hexagonal Ag1 Ba2 Cu1 Sb2 [P6̄m2] / r²SCAN / volume of the conventional unit cell (Z = 1): 184.0 Å³ / volume per atom: 30.66 Å³
rhombohedral Ge2 Ni1 Pt1 Ti2 [R3m] / LDA / volume of the conventional unit cell (hexagonal axes): 281.0 Å³ / number of formula units Z: 3 / volume per atom: 15.61 Å³
trigonal Fe1 O6 Pt1 Sb1 [P3̄1c] / r²SCAN+U / volume of the conventional unit cell (18 atoms): 198.0 Å³
triclinic Cu8 O8 Pb3 Sr1 [P1̄] / r²SCAN+U / volume of the conventional unit cell (Z = 2): 607.6 Å³